Q: What does r²SCAN give for CuNi9Ta2 (No. 12)?
A: The shear modulus is 78 GPa and the Young's modulus is 209 GPa.

Q: What does r2SCAN+rVV10 give for Ca4NBr5 (No. 12)?
A: The mean electron mass is 0.93 electron masses.

Task: estimate the r2SCAN+rVV10 result for InScRb2Br6 (No. 148).
Answer: electron mass (in the ab plane) 1.7 m_e and electron mass (along c) 2.7 m_e

Task: estimate the PBEsol+SOC result for CsAsH2 (No. 8).
Answer: theoretical smallest direct gap 1.519 eV

Q: What does HSE06 give for HgLi2SiTe4 (No. 121)?
A: The theoretical band gap is 1.62 eV.

Q: What does r2SCAN+U give for V6Sr8O19 (No. 5)?
A: The energy of formation is -2.94 eV per atom.

Task: estimate the PBEsol result for Ga2B2P3Sb (R3m) (+3% biaxial strain in the (0001) plane).
Answer: theoretical smallest direct gap 0.265 eV

Q: What does r²SCAN give for AuNb3C2 (No. 194)?
A: The states at the Fermi level per eV per atom of its element (Nb 4d) is 0.59, the states at the Fermi level per eV per atom of its element (Au 5d) is 0.21 and the states at the Fermi level per eV per atom of its element (C 2p) is 0.093.

Q: What does r2SCAN+rVV10 give for BiSr2BaNa3Sb2 (No. 38)?
A: The energy above hull is 3 meV/atom, the cohesive energy is 2.97 eV/atom, the density is 4.66 g/cm³ and the formation energy with spin-orbit coupling is -1.001 eV/atom.

Task: estimate the r2SCAN+rVV10 result for the IrGe(011) [Pnma]/PbSe(110) [Fm-3m] interface.
Answer: shortest distance across 2.44 Å and interface dipole 0.573 eV

Q: What does r²SCAN give for PtV8Nb3 (No. 160)?
A: The nearest neighbours (V–V) is 2.46 Å, the nearest neighbours (Nb–V) is 2.90 Å and the nearest neighbours (V–Pt) is 2.90 Å.

Task: estimate the HSE06 result for RhFeMnGe (No. 216) (remark: doubtful: the run may have ended in a false, metastable or unconverged electronic or spin state).
Answer: net moment 1.68 μB per atom